r2SCAN+rVV10 run on monoclinic BaCe₃S₆ in P2₁/m finished: magnetic moment = 2.0 μB/formula unit
r2SCAN run on monoclinic Cu₂KNbS₄ in P2 finished: magnetic moment = 0.00 μB/formula unit
r2SCAN run on orthorhombic BCu₂S₃ in Cmc2₁ finished: magnetic moment = 0.00 μB/formula unit
AM05 run on orthorhombic Ag₂BaSe₄V in I222 (remark: another spin order may be lower) finished: magnetic moment = 1.04 μB/formula unit
HSEsol run on orthorhombic BaBr₃Li in Cmcm finished: magnetic moment = 0.00 μB/formula unit
r2SCAN+rVV10 run on monoclinic Bi₂K₃PuSe₆ in C2/m finished: magnetic moment = 5.00 μB/formula unit
r2SCAN run on orthorhombic Ag₄Cd₂Gd₃ in Amm2 (remark: the magnetic order is undecided) finished: magnetic moment = 0.00 μB/formula unit
LDA+U run on rhombohedral B₂FeInO₆ in R3̄ (remark: not the ground state) finished: magnetic moment = 5.0 μB/formula unit
PBE run on tetragonal Au₂FeNi in P4/mmm (remark: another spin order may be lower) finished: magnetic moment = 3.23 μB/formula unit
r2SCAN run on tetragonal AgGaMn₂Se₄ in I4̄2m (remark: not the ground state) finished: magnetic moment = 10.0 μB/formula unit
r2SCAN run on rhombohedral Al₈Bi₃Sr₁₄ in R3̄ finished: magnetic moment = 0.51 μB/formula unit
r2SCAN run on Li3BaHoO4 in Pnma (remark: 4f moments left out) finished: magnetic moment = 0.00 μB/formula unit
r2SCAN run on tetragonal CoHg₄Y₅ in P4/mmm (remark: another spin order may be lower) finished: magnetic moment = 0.66 μB/formula unit
HSE06 run on scheelite-type BaWO4 in I41/a finished: magnetic moment = 0.00 μB/formula unit
r2SCAN+rVV10 run on orthorhombic BiSbSe₃ finished: magnetic moment = 0.00 μB/formula unit
r2SCAN+D4 run on hexagonal As₂Ne in P6₃/mmc finished: magnetic moment = 0.00 μB/formula unit